compound & symmetry & theory & isochoric heat capacity (50 K) [J/(mol K)] & isochoric heat capacity (100 K) [J/(mol K)] & isochoric heat capacity (200 K) [J/(mol K)] & isochoric heat capacity (298 K) [J/(mol K)] & isochoric heat capacity (600 K) [J/(mol K)] & isochoric heat capacity (1000 K) [J/(mol K)] \\
\hline
Bi$_{2}$P$_{4}$O$_{13}$ & C2/c, No. 15 & r2SCAN & 66 & 142 & 245 & 308 & 407 & 446 \\